DFT results

[r2SCAN+rVV10] Cu3Se2S6 (R-3): volume of the unit cell (hexagonal axes, 33 atoms) = 597.6 Å³, volume per atom = 18.11 Å³
[r2SCAN+rVV10] Y3GaSe6 (#36): unit cell volume (Z = 4) = 1032 Å³
[PET-OMat-S (machine-learned potential)] Fe8Pt (I4/mmm): cell volume V = 220.5 Å³, number of formula units Z = 2
[Stillinger-Weber (force field)] CdHg2ZnS4 (#156): cell volume V = 188.7 Å³, number of formula units Z = 1, volume per atom = 23.59 Å³
[r2SCAN+rVV10] KBa4Sr3Bi3Te3 (#11): volume of the conventional unit cell (Z = 2) = 1184 Å³, volume per atom = 42.28 Å³
[PET-MAD-S 1.6 (machine-learned potential)] BaScAuSe3 (#11): conventional cell volume = 311.9 Å³, number of formula units Z = 2, volume per atom = 25.99 Å³
[PET-OMat-S (machine-learned potential)] CdCePd (#189): unit cell volume (9 atoms) = 208.1 Å³
[DFT (PBEsol)] Ta3MoGeP3 (Amm2): conventional cell volume = 248.3 Å³, number of atoms in the cell = 16
[DFT (PBEsol)] V2Fe3Sn3 (#47): unit cell volume = 120.9 Å³, number of formula units Z = 1, volume per atom = 15.11 Å³
[LAK] Ag3Zn (#221): unit cell volume (4 atoms) = 73.04 Å³, volume per atom = 18.26 Å³
[r2SCAN+D3(BJ)] K2Bi2O2SSe (P4mm): unit-cell volume = 168.1 Å³, number of formula units Z = 1
[HSE06 hybrid DFT] BaCaGe (Pnma): unit cell volume (12 atoms) = 404.8 Å³, volume per atom = 33.73 Å³
[r2SCAN+rVV10] Li2EuBe2Ge2 (P63/mmc): volume of the unit cell = 231.3 Å³, number of atoms in the cell = 14
[DFT (PBE)] PbAlAsSe (#123): cell volume = 97.87 Å³, number of atoms in the cell = 4, volume per atom = 24.47 Å³
[r2SCAN meta-GGA] ZrPd5Ga (P4/mmm): unit-cell volume = 112.7 Å³, number of atoms in the cell = 7
[PET-MAD-S 1.6 (machine-learned potential)] Zr2TiPd4Sb4 (#121): volume of the conventional unit cell (22 atoms) = 494.9 Å³